Calculated properties

Formula & Symmetry & Case & Method & Phonon-limited resistivity at 77 K by Ziman's formula in r2SCAN, with any correction for spin-orbit coupling [μΩ cm] \\
\hline
tetragonal ThPt$_3$B & #99 & - & the Boltzmann equation for a metal (r2SCAN, scaled by Ziman's formula, with PBEsol's spin-orbit correction) & 5.73 \\
orthorhombic WIrPt & #44 & spin-orbit: if heavy & the Boltzmann equation for a metal (r2SCAN, scaled by Ziman's formula, with PBEsol's spin-orbit correction) & 3.41 \\
hexagonal HfBeSi & #194 & - & the Boltzmann equation for a metal (r2SCAN, scaled by Ziman's formula, with PBEsol's spin-orbit correction) & 2.27 \\
cubic W$_3$Al & #223 & - & the Boltzmann equation for a metal (r2SCAN, scaled by Ziman's formula, with PBEsol's spin-orbit correction) & 3.56 \\
V2SnC MAX phase & P63/mmc & - & the Boltzmann equation for a metal (r2SCAN, scaled by Ziman's formula, with PBEsol's spin-orbit correction) & 2.65 \\